DFT results

[r2SCAN] Ag15Co2O3 (P-3m1): cell volume = 303.0 Å³, number of atoms in the cell = 20
[r²SCAN+rVV10] Si2WZr (P-6m2): cell volume = 68.84 Å³, number of formula units Z = 1, volume per atom = 17.21 Å³
[r2SCAN] Ba2O4Pt (I4/mmm): cell volume (Z = 2) = 219.9 Å³
[rigid-ion Morse (force field)] BaCa2O5Si (P-42m): cell volume = 140.4 Å³, number of atoms in the cell = 9, volume per atom = 15.60 Å³
[MACE-MPA-0 (machine-learned potential)] Ba2O6SnTi (Amm2): cell volume = 281.6 Å³, number of atoms in the cell = 20
[SevenNet-l3i5 (machine-learned potential)] CdZnO2 (Pmc21): cell volume = 116.8 Å³, number of atoms in the cell = 8
[PBEsol] Ca4Cu2OS5 (C2/m): cell volume = 451.4 Å³, number of formula units Z = 2, volume per atom = 18.81 Å³
[MACE-MPA-0 (machine-learned potential)] Ag2AuNi (R3m): cell volume (hexagonal axes, 12 atoms) = 196.2 Å³
[r2SCAN] AlAsCdSe (Pca2_1): cell volume (16 atoms) = 406.4 Å³
[r2SCAN] double perovskite La2LiNbO6: cell volume = 258.0 Å³, number of formula units Z = 2
[PBE] Lu2Si2O7 (C2/m): cell volume = 279.0 Å³, number of formula units Z = 2, volume per atom = 12.68 Å³
[PET-MAD-S 1.6 (machine-learned potential)] AlIn3SbTe3 (Immm): cell volume (Z = 2) = 451.4 Å³
[PET-MAD-S 1.6 (machine-learned potential)] AlBi2Tl (P4/mmm): cell volume (4 atoms) = 113.9 Å³
[r2SCAN] BaCs2F6Zn (Fm-3m): cell volume = 772.4 Å³, number of formula units Z = 4, volume per atom = 19.31 Å³
[PET-OMat-S (machine-learned potential)] B2 RuZr: cell volume (Z = 1) = 34.99 Å³
[r2SCAN] N2NaV (I-42d): cell volume (Z = 4) = 214.6 Å³, volume per atom = 13.41 Å³
[r2SCAN] GaIn3N4 (P-43m): cell volume = 116.0 Å³, number of formula units Z = 1
[MACE-MPA-0 (a learned potential that was trained on PBE), at its own relaxed structure and not DFT's] full-Heusler GaHfPd2: cell volume = 264.6 Å³, number of atoms in the cell = 16, volume per atom = 16.54 Å³
[PET-OMat-S (machine-learned potential)] Mn3NbTi2 (P4/mmm): cell volume (6 atoms) = 82.16 Å³
[vdW-DF3-opt2] CaCu2Sn (P4/mmm): cell volume = 75.75 Å³, number of formula units Z = 1
[r2SCAN] EuNaO7P2 (P2_1/c): cell volume (44 atoms) = 554.4 Å³, volume per atom = 12.60 Å³
[PBEsol] Au3Pd4 (R-3m): cell volume (hexagonal axes, 21 atoms) = 328.0 Å³, volume per atom = 15.62 Å³
[PBEsol] MnP-type SV: cell volume (Z = 4) = 104.1 Å³
[PBEsol] AlGeSb (P-3m1): cell volume = 164.9 Å³, number of atoms in the cell = 6